crystal & symmetry & experiment & method & result \\
\hline
ZnPd₂Zr & Fm3̄m & - & r2SCAN & volumetric mass density 9.40 g/cm^3; signed distance to the hull of all other phases (positive above) 35 meV per atom; cohesion energy 4.50 eV atom⁻¹; density of states at the Fermi level 0.57 per eV per atom \\
Au₄Mg₇Li₅ & P4̄3m & - & r2SCAN & volumetric mass density 5.98 g/cm^3; signed distance to the hull of all other phases (positive above) 2 meV per atom; cohesion energy 2.57 eV atom⁻¹; density of states at the Fermi level 0.31 per eV per atom \\
aluminum phosphate (AlPO₄) & Fddd & AlPO4 (berlinite, P3121): density = 2.618 g/cm³ (calculated from X-ray cell) & r2SCAN+rVV10 & volumetric mass density 1.64 g/cm^3; signed distance to the hull of all other phases (positive above) 49 meV per atom; cohesion energy 5.95 eV atom⁻¹ \\
Na2NiRhGe2 & P-4m2 & - & r2SCAN & volumetric mass density 5.23 g/cm^3; cohesion energy 3.69 eV atom⁻¹; density of states at the Fermi level 0.397 per eV per atom \\
AuTcSc₂ & P4/mmm & - & r2SCAN & volumetric mass density 8.92 g/cm^3; signed distance to the hull of all other phases (positive above) 11 meV per atom; cohesion energy 5.03 eV atom⁻¹; density of states at the Fermi level 0.50 per eV per atom \\
PbV2O6 & C2/m & PbV2O6 (Pnma): density = 5.88 g/cm³ & r2SCAN+rVV10 & volumetric mass density 5.16 g/cm^3; signed distance to the hull of all other phases (positive above) 33 meV per atom; cohesion energy 5.65 eV atom⁻¹ \\
ZnCaNI & Cmcm & - & r2SCAN & volumetric mass density 4.25 g/cm^3; signed distance to the hull of all other phases (positive above) 19 meV per atom; cohesion energy 3.42 eV atom⁻¹ \\
Al₅Cs₂F₁₇ & Immm & - & r2SCAN+rVV10 & volumetric mass density 3.58 g/cm^3; signed distance to the hull of all other phases (positive above) 40 meV per atom; cohesion energy 5.24 eV atom⁻¹ \\
B2 TiRu & Pm3̄m & a = 3.067 Å (B2) & PBEsol & volumetric mass density 8.752 g/cm^3; average distance from each atom to its closest neighbor 2.638 angstrom; unit-cell edge length a 3.046 angstrom; ⟨d⟩ from the Ti site to its 8 NNs 2.638 angstrom \\
ZrInKS₄ & P2₁/m & - & r2SCAN & volumetric mass density 3.29 g/cm^3; signed distance to the hull of all other phases (positive above) -1 meV per atom; cohesion energy 4.40 eV atom⁻¹ \\
tin (Sn) & R3̄ & Sn (I41/amd): cohesive energy = 3.13 eV per atom; Sn (body-centred tetragonal, I41/amd): density = 7.28 g/cm³ & r2SCAN & volumetric mass density 6.26 g/cm^3; cohesion energy 3.16 eV atom⁻¹; density of states at the Fermi level 0.147 per eV per atom \\
MoTaCa₂O₆ & P2₁/c & - & r2SCAN & volumetric mass density 6.19 g/cm^3; signed distance to the hull of all other phases (positive above) 33 meV per atom; cohesion energy 6.45 eV atom⁻¹ \\
ReVO₆ & R3 & - & r2SCAN & volumetric mass density 5.68 g/cm^3; signed distance to the hull of all other phases (positive above) 19 meV per atom; cohesion energy 5.64 eV atom⁻¹ \\
ThIrPd & I4/mmm & - & r2SCAN & volumetric mass density 14.54 g/cm^3; cohesion energy 6.66 eV atom⁻¹; density of states at the Fermi level 0.328 per eV per atom \\
CuY₃Li₂Ge₃ & Amm2 & - & PBEsol & volumetric mass density 5.42 g/cm^3; density of states at the Fermi level 0.10 per eV per atom \\
La₄PSe₃ & Pm3̄m & - & PBEsol & volumetric mass density 6.318 g/cm^3; average distance from each atom to its closest neighbor 3.002 angstrom; unit-cell edge length a 6.004 angstrom; mean Se–neighbor distance (6 nearest neighbors) 3.002 angstrom; mean P–neighbor distance (6 nearest neighbors) 3.002 angstrom \\